Computed values

Within PBE0, F on O's site next to a vacancy of Y in cubic Y2O3 [Ia-3] (remark: the host may rearrange around F_O–v_Y(+1)) is found to have a complex binding energy for (F_O–Vac_Y) (q = +1) from F_O (q = +1) + Vac_Y (q = 0) (energy cost of separating the pair) of 0.90 eV.
Within HSE06 hybrid DFT, the nitrogen-beryllium pair (NC–BeC) in cubic diamond (carbon) is found to have a complex binding energy for (Be_C–N_C) (q = +1) from Be_C (q = 0) + N_C (q = +1) (energy cost of separating the pair) of 2.44 eV, a complex binding energy for (Be_C–N_C) (q = 0) from Be_C (q = -1) + N_C (q = +1) (energy cost of separating the pair) of 3.32 eV and a complex binding energy for (Be_C–N_C) (q = -1) from Be_C (q = -2) + N_C (q = +1) (energy cost of separating the pair) of 4.29 eV.
Within HSE06 hybrid DFT, the hydrogen-vacancy pair (Hᵢ–Vac_Ge) in hexagonal germanium dioxide (remark: v_Ge–H_i(+1) can rearrange into a lower defect; v_Ge–H_i can rearrange into a lower defect; v_Ge can rearrange into a lower defect) is found to have a complex binding energy for Fermi level at the host's own trapped hole's level (energy cost of separating the pair) of 1.52 eV.
The hydrogen-beryllium pair (Hᵢ–Be_Ga) in zinc-blende gallium antimonide was studied in HSE06 hybrid DFT (remark: the host may rearrange around H_i(-1)), where its complex binding energy for EF at the CBM (energy cost of separating the pair) equals -0.03 eV.
Within PBE0, the carbon-aluminum pair (CO–AlZr) in monoclinic zirconia (remark: the host may rearrange around C_O(+4)) is found to have a complex binding energy for (Al_Zr–C_O) (q = +3) from Al_Zr (q = -1) + C_O (q = +4) (energy cost of separating the pair) of 3.20 eV.
Within r2SCAN meta-GGA, Si on Ge's site next to Sn on Ge's site in diamond-cubic Ge [Fd-3m] is found to have a complex binding energy for (Si_Ge–Sn_Ge) (q = 0) from Si_Ge (q = 0) + Sn_Ge (q = 0) (energy cost of separating the pair) of -0.01 eV.
Within r2SCAN meta-GGA, the titanium-germanium pair (TiAl–GeAl) in corundum (alumina) (remark: some electrons of Ge_Al(-3) may be the host's own) is found to have a complex binding energy for (Ge_Al–Ti_Al) (q = -4) from Ge_Al (q = -3) + Ti_Al (q = -1) (energy cost of separating the pair) of -0.20 eV.
The hydrogen-tantalum pair (Hᵢ–Ta_Sn) in rutile tin dioxide was studied in r2SCAN meta-GGA, where its complex binding energy for (Ta_Sn–Hᵢ) (q = +2) from Ta_Sn (q = +1) + Hᵢ (q = +1) (energy cost of separating the pair) equals -0.32 eV.
The silicon-magnesium pair (SiGa–MgGa) in beta-gallium oxide [C2/m] was studied in PBE0, where its complex binding energy for (Mg_Ga–Si_Ga) (q = +1) from Mg_Ga (q = 0) + Si_Ga (q = +1) (energy cost of separating the pair) equals 0.19 eV and its complex binding energy for (Mg_Ga–Si_Ga) (q = 0) from Mg_Ga (q = -1) + Si_Ga (q = +1) (energy cost of separating the pair) equals 0.50 eV.
The magnesium-carbon pair (MgSi–CO) in α-quartz silica was studied in r2SCAN meta-GGA (remark: C_O–Mg_Si(-3) may not be converged), where its complex binding energy for (C_O–Mg_Si) (q = -3) from C_O (q = -1) + Mg_Si (q = -2) (energy cost of separating the pair) equals -1.91 eV.
Within r2SCAN meta-GGA, the vacancy-lithium pair (VZn–LiZn) in IGZO (InGaZnO₄) [P2/m] (alloy with ordered site occupancy) is found to have a complex binding energy for (Li_Zn–Vac_Zn) (q = -2) from Li_Zn (q = -1) + Vac_Zn (q = -1) (energy cost of separating the pair) of -0.33 eV and a complex binding energy for (Li_Zn–Vac_Zn) (q = -3) from Li_Zn (q = -1) + Vac_Zn (q = -2) (energy cost of separating the pair) of -0.76 eV.
Within HSE06 hybrid DFT, the germanium-aluminum pair (GeSi–AlSi) in 4H-silicon carbide is found to have a complex binding energy for EF at the VBM (energy cost of separating the pair) of 0.00 eV, a complex binding energy for EF at midgap (energy cost of separating the pair) of -0.05 eV, a complex binding energy for EF at the CBM (energy cost of separating the pair) of -0.05 eV and a complex binding energy for neutral defects (energy cost of separating the pair) of 0.00 eV.
The vacancy-niobium pair (VO–NbTi) in anatase titanium dioxide was studied in r2SCAN meta-GGA, where its complex binding energy for (Nb_Ti–Vac_O) (q = +3) from Nb_Ti (q = +1) + Vac_O (q = +2) (energy cost of separating the pair) equals -0.39 eV.
The tantalum-scandium pair (TaHf–ScHf) in ordered Hf₀.₅Zr₀.₅O₂ [Pc] (alloy with ordered site occupancy) was studied in PBE0 (remark: some electrons of Sc_Hf–Ta_Hf(-4) may be the host's own; some electrons of Ta_Hf(-3) may be the host's own), where its complex binding energy for (Sc_Hf–Ta_Hf) (q = -4) from Sc_Hf (q = -1) + Ta_Hf (q = -3) (energy cost of separating the pair) equals -0.24 eV.
Within r2SCAN meta-GGA, the silicon-silicon pair (SiGa–SiGa) in ZB gallium arsenide is found to have a complex binding energy for (Si_Ga–Si_Ga) (q = +2) from Si_Ga (q = +1) + Si_Ga (q = +1) (energy cost of separating the pair) of -0.30 eV.
The oxygen-hafnium pair (Oᵢ–Hf_Si) in β-silicon nitride was studied in PBE0, where its complex binding energy for (Hf_Si–Oᵢ) (q = 0) from Hf_Si (q = 0) + Oᵢ (q = 0) (energy cost of separating the pair) equals 1.01 eV.
A vacancy of Al next to interstitial H in rhombohedral LaAlO3 [R-3c] was studied in HSE06 hybrid DFT (remark: the host may rearrange around v_Al–H_i(0); a level of v_Al–H_i may be missing), where its complex binding energy for neutral defects (energy cost of separating the pair) equals 6.28 eV.
Cl on S's site next to a vacancy of W in 2H-WS2 [P63/mmc] was studied in HSE06 hybrid DFT, where its complex binding energy for EF at the VBM (energy cost of separating the pair) equals 1.61 eV, its complex binding energy for EF at midgap (energy cost of separating the pair) equals 2.30 eV and its complex binding energy for neutral defects (energy cost of separating the pair) equals 2.73 eV.
Within HSE06 hybrid DFT, the silicon-beryllium pair (SiAl–BeAl) in wurtzite aluminum nitride [P6₃mc] is found to have a complex binding energy for EF at the VBM (energy cost of separating the pair) of 0.08 eV, a complex binding energy for EF at midgap (energy cost of separating the pair) of 0.63 eV, a complex binding energy for EF at the CBM (energy cost of separating the pair) of 0.51 eV and a complex binding energy for neutral defects (energy cost of separating the pair) of 5.21 eV.
The vacancy-vacancy pair (VO–VLa) in A-lanthanum oxide was studied in r2SCAN meta-GGA (remark: the host may rearrange around v_La–v_O(+2); a lower state of v_La–v_O(+2) may be missing; the host may rearrange around v_La(0)), where its complex binding energy for (Vac_La–Vac_O) (q = +2) from Vac_La (q = 0) + Vac_O (q = +2) (energy cost of separating the pair) equals 0.97 eV.
Within HSE06 hybrid DFT, the silicon-manganese pair (SiGa–MnGa) in hexagonal gallium nitride is found to have a complex binding energy for EF at the VBM (energy cost of separating the pair) of -0.70 eV, a complex binding energy for EF at midgap (energy cost of separating the pair) of 0.59 eV, a complex binding energy for EF at the CBM (energy cost of separating the pair) of 0.59 eV and a complex binding energy for neutral defects (energy cost of separating the pair) of 2.18 eV.
Within PBE0, the carbon-carbon pair (CO–CO) in monoclinic hafnium oxide (remark: C_O–C_O(+8) may not be converged; the host may rearrange around C_O–C_O(+8); a level of C_O–C_O may be missing) is found to have a complex binding energy for (C_O–C_O) (q = +8) from C_O (q = +4) + C_O (q = +4) (energy cost of separating the pair) of -2.33 eV.